Simulation summary

[r2SCAN] Al2Au2Sn (P63/mmc): CIE L* = 85, a* (CIELAB colour) = 1, b* coordinate in CIELAB colour space = -5, colour coordinate C* (CIELAB) = 5
[r2SCAN] NiRhVZn (P4mm): CIE L* = 79, a* (CIELAB colour) = 1, b* coordinate in CIELAB colour space = 3, colour coordinate C* (CIELAB) = 3
[r2SCAN] Ca3RhIn3Ge2 (P-62m): CIE L* = 79, a* (CIELAB colour) = -7, b* coordinate in CIELAB colour space = 7, colour coordinate C* (CIELAB) = 10
[r2SCAN] BaPdPt (Imma): CIE L* = 79, a* (CIELAB colour) = -6, b* coordinate in CIELAB colour space = 11, colour coordinate C* (CIELAB) = 13
[r2SCAN] Au4TaZn5 (P4/mmm): CIE L* = 83, a* (CIELAB colour) = -1, b* coordinate in CIELAB colour space = -1, colour coordinate C* (CIELAB) = 1
[r2SCAN] InNi4Y (F-43m): CIE L* = 76, a* (CIELAB colour) = 2, b* coordinate in CIELAB colour space = 4, colour coordinate C* (CIELAB) = 5
[r2SCAN] Au2Sb3 (R-3m): CIE L* = 94, a* (CIELAB colour) = -1, b* coordinate in CIELAB colour space = 0.00, colour coordinate C* (CIELAB) = 1
[r2SCAN] hcp Re: CIE L* = 79, a* (CIELAB colour) = 1, b* coordinate in CIELAB colour space = -3, colour coordinate C* (CIELAB) = 3
[r2SCAN] Au2TiAl (Fm-3m): CIE L* = 70, a* (CIELAB colour) = 4, b* coordinate in CIELAB colour space = -14, colour coordinate C* (CIELAB) = 14
[r2SCAN] C3SSe3Y8 (R-3m): CIE L* = 63, a* (CIELAB colour) = 1, b* coordinate in CIELAB colour space = 4, colour coordinate C* (CIELAB) = 4
[r2SCAN] Hf2MgN6Nb3 (C2/m): CIE L* = 79, a* (CIELAB colour) = 8, b* coordinate in CIELAB colour space = 4, colour coordinate C* (CIELAB) = 9
[r2SCAN] Ag2Ca2La (P4/mbm): CIE L* = 81, a* (CIELAB colour) = 0.00, b* coordinate in CIELAB colour space = 0.00, colour coordinate C* (CIELAB) = 1
[r2SCAN] Mg2PtZn6 (P-3m1): CIE L* = 87, a* (CIELAB colour) = 3, b* coordinate in CIELAB colour space = 2, colour coordinate C* (CIELAB) = 4
[r2SCAN+rVV10] PdAuBi4 (I4/mcm): CIE L* = 84, a* (CIELAB colour) = 1, b* coordinate in CIELAB colour space = 1, colour coordinate C* (CIELAB) = 1
[r2SCAN] AuIrSb4 (P21/c): CIE L* = 81, a* (CIELAB colour) = -1, b* coordinate in CIELAB colour space = 4, colour coordinate C* (CIELAB) = 4
[r2SCAN] BaIr2Sr (Amm2): CIE L* = 70, a* (CIELAB colour) = -1, b* coordinate in CIELAB colour space = 0.00, colour coordinate C* (CIELAB) = 1
[r2SCAN] VW7 (P4/mmm): CIE L* = 79, a* (CIELAB colour) = 2, b* coordinate in CIELAB colour space = 3, colour coordinate C* (CIELAB) = 3
[r2SCAN] Ag2Au3Ba2 (Cmcm): CIE L* = 78, a* (CIELAB colour) = -2, b* coordinate in CIELAB colour space = 9, colour coordinate C* (CIELAB) = 9
[r2SCAN+rVV10] In3Se (Cmmm): CIE L* = 78, a* (CIELAB colour) = 5, b* coordinate in CIELAB colour space = -5, colour coordinate C* (CIELAB) = 7
[r2SCAN] Au3Hf3Ni2 (P-62m): CIE L* = 73, a* (CIELAB colour) = 4, b* coordinate in CIELAB colour space = 2, colour coordinate C* (CIELAB) = 4
[r2SCAN] Ga2LaZn6 (P4/mmm): CIE L* = 85, a* (CIELAB colour) = 2, b* coordinate in CIELAB colour space = 0.00, colour coordinate C* (CIELAB) = 2
[r2SCAN] TiNiPdCu (I-4m2): CIE L* = 80, a* (CIELAB colour) = 0.00, b* coordinate in CIELAB colour space = 1, colour coordinate C* (CIELAB) = 1
[r2SCAN] GePd9Ti2 (P4/mmm): CIE L* = 84, a* (CIELAB colour) = -1, b* coordinate in CIELAB colour space = 2, colour coordinate C* (CIELAB) = 2
[r2SCAN] MgCu2In (P63/mmc): CIE L* = 87, a* (CIELAB colour) = -6, b* coordinate in CIELAB colour space = 12, colour coordinate C* (CIELAB) = 13